First-principles data

We ran r2SCAN on Sc2Co7 in C2/m and found that its mean Bader basin volume (Sc) is 10.2 Å³ and its mean Bader basin volume (Co) is 13.7 Å³.
When In₂Ti₆N in P3̄m1, #164 is calculated with PBEsol, the density of states within about 0.2 eV of the Fermi level is 1.213 states/eV per atom.
We ran HSE06 on C₁₅H₁₆N₂S in P1̄, #2 and found that its calculated band gap is 4.06 eV.
When F-43m GaSb(110) on Pbcn CaB2O4(001) is calculated with r2SCAN+rVV10, the work of separation is 0.330 J/m², the shortest distance across is 1.99 Å and the interface dipole is 1.33 eV.
We ran r2SCAN on Al₁₆Rh₇Hf₆ in Fm3̄m, #225 and found that its states at Fermi level with spin-orbit coupling is 0.53 per eV per atom and its cohesive energy with spin-orbit coupling is 5.36 eV/atom.
When CuAgPb₂S₂F₂ in P4̄m2, #115 is calculated with HSE06 (remark: doubtful: it includes the strain energy of another functional's geometry), the energy of formation is -1.08 eV per atom.
When Ni3Pt in I4/mmm is calculated with PBEsol, the electron phonon coupling lambda (carriers by spin, minority) is 0.32 and the transport electron phonon coupling (carriers by spin, minority) is 0.35.
We ran r2SCAN+rVV10 on Sr₅As₃F in I4/mcm, #140 and found that its elastic constant (C11) is 80.0 GPa, its elastic constant (C12) is 21.0 GPa, its elastic constant (C13) is 27.1 GPa, its elastic constant (C33) is 73.1 GPa, its elastic constant (C44) is 23.1 GPa and its elastic constant (C66) is 36.8 GPa.